DFT results

Mn13Co10B6 [Fm-3m], double counting: fixed, bands: r2scan, kelvin: 600 by r²SCAN+DMFT at 600 K with a fixed double counting → resistivity's change with a tenth of the assumed scattering rate 9 %, paramagnet's power factor at 600 K by DMFT 0.3 μW/(cm K²), paramagnet's electronic thermal conductivity at 600 K by DMFT 12.9 W/(m K)